Computed values

Na2MnSiO4 [Pc] was studied in r²SCAN, where its density equals 3.08 g/cm³, its energy above competing phases equals -5 meV/atom and its cohesive energy equals 5.07 eV/atom. Within r2SCAN+rVV10, CuInBr4 [P-3] is found to have a density of 4.97 g/cm³ and a cohesive energy of 2.89 eV/atom.